First-principles data

Calculations on Cr₂Co intermetallic [No. 227] ((111) plane strained biaxially by -1.5%) with LDA (remark: doubtful: the average over energy may be far from the value at the Fermi level itself, and can even change the other way) yield a density of states within about 0.2 eV of the Fermi level of 1.033 states/eV per atom.

With r2SCAN+D3(BJ), we obtain for C₂H₃AgClN [No. 11] (under 6 GPa pressure) a lattice constant a of 3.447 Å, a lattice constant b of 5.617 Å, a lattice constant c of 8.879 Å, a density of 3.590 g/cm³, a mean distance to the nearest neighbour of 1.379 Å and a shortest distance from Cl to its first shell of neighbours of 2.364 Å.